| Crystal | Space group | System | Method | Remark | Result |
|---|---|---|---|---|---|
| Ca4Bi2O | I4/mmm | O vacancy | r2SCAN+rVV10 with HSE06 band edges | further charges may be stable | (+1/0) donor level above the valence band 0.79 eV; (+1/0) donor level below the conduction band 0.64 eV |
| AgCdAlTe₃ | Cm | Ag-site vacancy | DD-RSH-CAM | - | (0/-1) acceptor level above the valence band 0.11 eV; (0/-1) acceptor level below the conduction band 1.54 eV |
| CsOH·2H₂O | Pca2₁ | substitutional Pr impurity at the Cs site, at (0.08, 0.06, 0), Wyckoff 4a | r2SCAN with HSE06 band edges | further charges may be stable; 4f levels left out | (+2/0) transition level above the valence band 5.43 eV; (+2/0) transition level below the conduction band 1.00 eV |
| ordered Hf₀.₅Zr₀.₅O₂ | Pc | Hf-site vacancy, ordered arrangement of the alloy atoms | HSE06 | v_Hf can rearrange into a lower defect | (-2/-4) transition level above the valence band 1.91 eV; (-2/-4) transition level below the conduction band 3.67 eV |